DFT results

Mg3InN [Pm-3m], (100) surface by DFT-r2SCAN → surface energy γ 0.76 J/m²
(01-12)-oriented Cs6N10O4 surface [R-3c] by r²SCAN+rVV10 (remark: perhaps lowered by a distortion) → surface energy γ 0.17 J/m²
Ca2Nb2O7 [Fd-3m], (100) surface by DFT-r2SCAN → surface energy γ 1.40 J/m²
HfZr2Rh3 [Immm], (112) surface by r²SCAN+rVV10 → surface energy γ 2.15 J/m²
(210)-oriented ordered Mg0.75Cd0.25S surface [P-43m] by r²SCAN+rVV10 → surface energy γ 0.96 J/m²
(10-11)-oriented Pd4Rh surface [R-3m], 7.1 Å thick by PET-OMat-S (machine-learned potential) → surface energy γ 1.58 J/m²
(310)-oriented ordered GeTe0.25Se0.75 surface [Pmn21] by r²SCAN+rVV10 → surface energy γ 0.34 J/m²
(112)-oriented ordered InSb0.5As0.5 surface [P-4m2] by DFT-r2SCAN → surface energy γ 0.47 J/m²